Calculations on C$_{13}$H$_{10}$F$_{3}$NO$_{2}$ (space group P$\bar{1}$, no. 2) with r2SCAN+rVV10 yield a nearest neighbours (H–N) of 1.02 Å, a nearest neighbours (C–H) of 1.08 Å, a nearest neighbours (C–O) of 1.22 Å, a nearest neighbours (C–F) of 1.34 Å, a nearest neighbours (C–N) of 1.35 Å and a nearest neighbours (C–C) of 1.36 Å. Calculations on Pd$_{5}$CuAg$_{2}$ (space group I4/mmm, no. 139) with r2SCAN yield a permittivity at 633 nm (ε1) of -10 and a permittivity at 633 nm (ε2) of 15. With r2SCAN+U, we obtain for α-CoV2O6 (space group C2/m) (at 300 K) a median free path (heat carriers) of 7.1 nm, a median speed (heat carriers) of 3.3 km/s and a median lifetime (heat carriers) of 2.3 ps. Calculations on the (001) face of Ti$_{4}$NbN$_{4}$ (space group I4/m, no. 87) with r2SCAN yield a surface energy of 1.64 J/m2.